Calculated properties

When rhombohedral Bi2Te3 (R-3m) is calculated with HSEsol, the unit-cell volume (hexagonal axes) is 507.8 Å³ and the number of formula units Z is 3.